{"compound": "Ba₂GaMnS₅", "space_group": "Cmc2₁", "method": "r²SCAN+rVV10", "electron effective mass along the b axis [m_e]": 0.68, "electron effective mass along [100] [m_e]": 7.2}
{"compound": "Br₃CuMn", "space_group": "P2₁/m", "method": "r²SCAN+U+rVV10", "conduction-band effective mass at 4° from [101] [m_e]": 0.31, "electron effective mass along the b axis [m_e]": 0.36, "conduction-band effective mass at 16° from [10−1] [m_e]": 0.41}
{"compound": "Ac₃N₈NpP₂", "space_group": "P-3m1", "method": "r2SCAN meta-GGA", "m_n* parallel to the (001) plane [m_e]": 2.4}
{"compound": "Ba2BeZrS5", "space_group": "Cmc21", "method": "r²SCAN+rVV10", "electron effective mass along [100] [m_e]": 0.27, "effective electron mass in the c direction [m_e]": 1.0, "electron effective mass along the b axis [m_e]": 2.6}
{"compound": "monoclinic Cl₃CsSn", "method": "r²SCAN+rVV10", "conduction-band effective mass at 14° from the c axis [m_e]": 0.53, "m_n* at 14° to the bc-plane normal [m_e]": 0.64, "electron effective mass along the b axis [m_e]": 2.6}
{"compound": "Sr2FePuO6", "space_group": "P21/c", "method": "r²SCAN+U", "conduction-band effective mass at 15° from [10−1] [m_e]": 44}
{"compound": "C4H6Ag2F6O7S2", "space_group": "P-1", "method": "r²SCAN+rVV10", "m_n* at 6° to the bc-plane normal [m_e]": 0.80, "effective mass of electrons at an angle of 3° to the crystallographic b axis [m_e]": 1.1}
{"compound": "CaO₄SrTi", "space_group": "I4mm", "method": "r2SCAN meta-GGA", "m_n* parallel to the (001) plane [m_e]": 0.44}
{"compound": "Ba₂Cs₃NpS₆", "space_group": "C2/m", "method": "r²SCAN+rVV10", "electron effective mass along [100] [m_e]": 2.5, "electron effective mass along the b axis [m_e]": 36, "out-of-plane (⊥ ab) electron effective mass m* [m_e]": 47}
{"compound": "O₄RuSb", "space_group": "I4₁md", "method": "r2SCAN meta-GGA", "m_n* parallel to the (001) plane [m_e]": 0.43, "effective electron mass in the c direction [m_e]": 1.4}
{"compound": "In2GaCrCl6", "space_group": "R-3", "method": "r²SCAN+U+rVV10", "m_n* parallel to the (001) plane [m_e]": 2.1, "effective electron mass in the c direction [m_e]": 14}
{"compound": "hexagonal ZnIn2S4", "space_group": "P-3m1", "method": "r²SCAN+rVV10", "m_n* parallel to the (001) plane [m_e]": 0.24, "effective electron mass in the c direction [m_e]": 0.34}
{"compound": "LiMo₂O₈Sb", "space_group": "C2/c", "method": "r2SCAN meta-GGA", "effective electron mass in the c direction [m_e]": 1.4, "electron effective mass along the b axis [m_e]": 4.5}
{"compound": "Ca₅Ga₆O₁₄", "space_group": "Cmc2₁", "method": "r2SCAN meta-GGA", "electron effective mass along [100] [m_e]": 0.38, "electron effective mass along the b axis [m_e]": 0.40, "effective electron mass in the c direction [m_e]": 0.43}
{"compound": "AgCl₅NaPu", "space_group": "C2/c", "method": "r²SCAN+rVV10", "effective electron mass in the c direction [m_e]": 5.5}
{"compound": "MgNi4O8", "space_group": "R-3m", "method": "r²SCAN+U", "m_n* parallel to the (001) plane [m_e]": 1.4, "effective electron mass in the c direction [m_e]": 1.6}
{"compound": "As₂CsNaPd", "space_group": "Cmcm", "method": "r²SCAN+rVV10", "electron effective mass along [100] [m_e]": 0.60, "effective electron mass in the c direction [m_e]": 0.95, "electron effective mass along the b axis [m_e]": 1.9}
{"compound": "AsCl₆NaRb₂", "space_group": "I4/m", "method": "r²SCAN+rVV10", "m_n* parallel to the (001) plane [m_e]": 0.83, "effective electron mass in the c direction [m_e]": 0.63}
{"compound": "arsenopyrite-type P₂Rh", "method": "r2SCAN meta-GGA", "electron mass 5° off the a-axis [m_e]": 1.1, "electron effective mass along the b axis [m_e]": 2.3, "electron effective mass m_e* at 5° from the (001) normal [m_e]": 2.9}
{"compound": "ordered Cs₀.₅Rb₀.₁₂₅K₀.₃₇₅Br", "space_group": "R-3m", "method": "r²SCAN+rVV10", "m_n* parallel to the (001) plane [m_e]": 0.39, "effective electron mass in the c direction [m_e]": 0.40}
{"compound": "B₄Ho₂NiO₁₀", "space_group": "P2₁/c", "method": "r²SCAN+U", "conduction-band effective mass at 26° from [101] [m_e]": 46}
{"compound": "Li₃Np₂S₆Ti", "space_group": "C2/m", "method": "r2SCAN meta-GGA", "electron mass 2° off the a-axis [m_e]": 0.26, "electron effective mass along the b axis [m_e]": 1.3, "electron effective mass m_e* at 2° from the (001) normal [m_e]": 3.6}
{"compound": "CH₃NH₃SnCl₃", "space_group": "Pm", "method": "r²SCAN+rVV10", "electron effective mass along the b axis [m_e]": 0.71, "electron mass 11° off the a-axis [m_e]": 1.1, "electron effective mass m_e* at 11° from the (001) normal [m_e]": 1.3}
{"compound": "Cs2OsCl5F", "space_group": "I4mm", "method": "r²SCAN+rVV10", "m_n* parallel to the (001) plane [m_e]": 26}